Computed values

1. rocksalt TiC (space group Fm$\bar{3}$m), +1.5% uniaxial strain along [001], other dimensions held: LDA lowest q = 0 optical phonon frequency ν$_{opt}$ (minus sign if imaginary) 514.1 cm^-1
2. CrB-type YSi, +1.6% uniaxial strain along [100], other dimensions held: PET-OMat-S (machine-learned potential) lowest q = 0 optical phonon frequency ν$_{opt}$ (minus sign if imaginary) 139.9 cm^-1